formula	symmetry	method	result
delafossite EuCuO2	-	r2SCAN meta-GGA	square root of the c-axis mean-square displacement (MSD) of Eu at 298 K 0.107 Å; rms displacement of Eu perpendicular to c at 298 K 0.073 Å; square root of the c-axis mean-square displacement (MSD) of Cu at 298 K 0.084 Å; rms displacement of Cu perpendicular to c at 298 K 0.134 Å; square root of the c-axis mean-square displacement (MSD) of O at 298 K 0.089 Å; rms displacement of O perpendicular to c at 298 K 0.098 Å
tetragonal TlNdMo2O8	P4/nnc	r2SCAN meta-GGA	square root of the c-axis mean-square displacement (MSD) of Tl at 298 K 0.168 Å; rms displacement of Tl perpendicular to c at 298 K 0.169 Å; square root of the c-axis mean-square displacement (MSD) of Nd at 298 K 0.079 Å; rms displacement of Nd perpendicular to c at 298 K 0.080 Å; square root of the c-axis mean-square displacement (MSD) of Mo at 298 K 0.077 Å; rms displacement of Mo perpendicular to c at 298 K 0.088 Å
γ-zirconium monohydride	-	r2SCAN meta-GGA	square root of the c-axis mean-square displacement (MSD) of Zr at 298 K 0.079 Å; rms displacement of Zr perpendicular to c at 298 K 0.082 Å; square root of the c-axis mean-square displacement (MSD) of H at 298 K 0.131 Å; rms displacement of H perpendicular to c at 298 K 0.135 Å
Ca2V3O8	C2/m	r²SCAN+U	rms displacement of O along the a axis at 298 K 0.081 Å; rms displacement of O along the b axis at 298 K 0.084 Å; square root of the c-axis mean-square displacement (MSD) of O at 298 K 0.081 Å
K2PdAs2	Cmcm	r²SCAN+rVV10	rms displacement of As along the a axis at 298 K 0.132 Å; rms displacement of As along the b axis at 298 K 0.142 Å; square root of the c-axis mean-square displacement (MSD) of As at 298 K 0.127 Å
BaSm2O4	Pnma	r2SCAN meta-GGA	rms displacement of Ba along the a axis at 298 K 0.083 Å; rms displacement of Ba along the b axis at 298 K 0.083 Å; square root of the c-axis mean-square displacement (MSD) of Ba at 298 K 0.088 Å; rms displacement of Sm along the a axis at 298 K 0.073 Å; rms displacement of Sm along the b axis at 298 K 0.064 Å; square root of the c-axis mean-square displacement (MSD) of Sm at 298 K 0.070 Å
tetragonal Mg2TeS	I-42d	r²SCAN+rVV10	square root of the c-axis mean-square displacement (MSD) of Mg at 298 K 0.125 Å; rms displacement of Mg perpendicular to c at 298 K 0.125 Å; square root of the c-axis mean-square displacement (MSD) of Te at 298 K 0.121 Å; rms displacement of Te perpendicular to c at 298 K 0.118 Å; square root of the c-axis mean-square displacement (MSD) of S at 298 K 0.110 Å; rms displacement of S perpendicular to c at 298 K 0.114 Å
tetragonal MnFe3Al4	P4/mmm	r2SCAN meta-GGA	square root of the c-axis mean-square displacement (MSD) of Mn at 298 K 0.070 Å; rms displacement of Mn perpendicular to c at 298 K 0.064 Å; square root of the c-axis mean-square displacement (MSD) of Fe at 298 K 0.063 Å; rms displacement of Fe perpendicular to c at 298 K 0.075 Å; square root of the c-axis mean-square displacement (MSD) of Al at 298 K 0.075 Å; rms displacement of Al perpendicular to c at 298 K 0.069 Å
Cd4ZnS5	R3m	r2SCAN meta-GGA	square root of the c-axis mean-square displacement (MSD) of Cd at 298 K 0.133 Å; rms displacement of Cd perpendicular to c at 298 K 0.135 Å; square root of the c-axis mean-square displacement (MSD) of Zn at 298 K 0.116 Å; rms displacement of Zn perpendicular to c at 298 K 0.125 Å; square root of the c-axis mean-square displacement (MSD) of S at 298 K 0.116 Å; rms displacement of S perpendicular to c at 298 K 0.118 Å
Ba3Sc2WO9	P-3m1	r2SCAN meta-GGA	square root of the c-axis mean-square displacement (MSD) of O at 298 K 0.088 Å; rms displacement of O perpendicular to c at 298 K 0.087 Å
orthorhombic CsCuNpS3	Cmcm	r²SCAN+rVV10	rms displacement of Cs along the a axis at 298 K 0.122 Å; rms displacement of Cs along the b axis at 298 K 0.118 Å; square root of the c-axis mean-square displacement (MSD) of Cs at 298 K 0.152 Å; rms displacement of Cu along the a axis at 298 K 0.112 Å; rms displacement of Cu along the b axis at 298 K 0.127 Å; square root of the c-axis mean-square displacement (MSD) of Cu at 298 K 0.092 Å
hexagonal La3MnInS7	P63	r2SCAN meta-GGA	square root of the c-axis mean-square displacement (MSD) of La at 298 K 0.106 Å; rms displacement of La perpendicular to c at 298 K 0.093 Å; square root of the c-axis mean-square displacement (MSD) of Mn at 298 K 0.106 Å; rms displacement of Mn perpendicular to c at 298 K 0.108 Å; square root of the c-axis mean-square displacement (MSD) of In at 298 K 0.085 Å; rms displacement of In perpendicular to c at 298 K 0.112 Å